DFT results

Formula	Space group	System	Functional	Remark	Result
Mg2NiO3	P-3m1	-	HSE03	-	net spin moment 0.33 μ_B/atom
AgV4GaC2	P-6m2, No. 187	-	HSE06	-	cell volume per atom 12.0 Å³ per atom
Nd2O2(O2)	C2/m, No. 12	(001) face	r2SCAN	-	surface energy σ 0.96 J m-2
Ba2FeO3Br	P4/nmm	-	HSE06	-	size of the largest magnetic moment inside any iron atomic sphere 3.80 μ_B; size of the largest magnetic moment inside any oxygen atomic sphere 0.22 μ_B
Ba2ThUS6	P21/c, No. 14	-	r2SCAN+rVV10	-	number of electrons in occupied 5f states per U atom 2.9; U 5f-band center vs. VBM (occupied states) -0.88 eV; number of electrons in occupied 3p states per S atom 4.8; S 3p-band center vs. VBM (occupied states) -2.69 eV
langasite Ba3Fe3TaSi2O14	-	T/K = 600	r2SCAN+U	-	wavenumber below which vibrational modes carry 50% of the heat current 44 cm-1; wavenumber below which vibrational modes carry 90% of the heat current 270 cm-1
HfZrTiNiPd3As4	Pm, No. 6	-	r2SCAN	-	density of states at the Fermi level 0.11 per eV per atom
KGaC2O6	R-3, No. 148	-	LDA	doubtful	directional harmonic mean hole mass ⟨1/mh*⟩⁻¹ 3.474 m0
La6Mg5Al	Cmmm, No. 65	-	r2SCAN	metallic, and in good metals electrons carry most of the heat	bulk-to-shear modulus ratio 1.68; longitudinal elastic wave velocity (vl) 3.83 km/s; transverse wave speed cT 2.21 km/s; average sound velocity 2.45 km/s; Debye temperature 233 K; lower limit of lattice thermal conductivity 0.47 W/m·K
LaIrSiN	P4/nmm	(100) surface, ending in LaIrSiN over LaIrSiN	r2SCAN	-	direction-averaged surface stress (tensile positive) 0.5 N/m
NaBaNdGe3O9	P212121	-	r2SCAN	4f levels left out	energy above the ground-state hull 0.0 meV atom⁻¹; crystal density 4.99 g/cm3
CeCuOS	P4/nmm, No. 129	-	HSE06	-	calculated minimum direct energy gap 2.54 eV
Sr2Pb2ErCu3O8	P4/mmm	-	HSE06	4f levels left out	calculated minimum direct energy gap 2.20 eV; calculated band gap with SOC 2.16 eV
orthorhombic Cr3C2(001) with a rhombohedral Sb(0001) overlayer	-	-	r2SCAN+rVV10	-	work per unit area to separate the interface into two free surfaces 1.72 J m-2; shortest nearest-neighbor distance across the interface 2.51 Å; ΔΦ (Sb relative to Cr3C2) -0.73 eV
MgZnO2	P3m1	4 + 4 superlattice	PBEsol	-	cell volume per atom 11.9 Å³ per atom
BaPd2PtGa4	R-3m, No. 166	-	r2SCAN	-	number of electrons in occupied 4s states per Ga atom 1.2; band center ε_4s − EF of occupied Ga states -6.49 eV; number of electrons in occupied 4p states per Ga atom 2.2; band center ε_4p − EF of occupied Ga states -3.56 eV